Computed values

formula, symmetry, functional, imaginary part of the dielectric constant due to interband transitions at 0.5 eV, imaginary part of the dielectric constant due to interband transitions at 0.75 eV, imaginary part of the dielectric constant due to interband transitions at 1 eV, imaginary part of the dielectric constant due to interband transitions at 1.25 eV, imaginary part of the dielectric constant due to interband transitions at 1.5 eV, imaginary part of the dielectric constant due to interband transitions at 2 eV
Ca₂La₂Rh₃ intermetallic, R3̄m, r²SCAN, 28, 44, 44, 32, 24, 15